Simulation summary

Hg2GeSe4 in I-42m
functional: DD-RSH-CAM with spin-orbit coupling
calculated excess of the least direct gap over the band gap by DD-RSH-CAM: 0.00 eV

HfNbO3N in P21
functional: DD-RSH-CAM with spin-orbit coupling
calculated excess of the least direct gap over the band gap by DD-RSH-CAM: 0.15 eV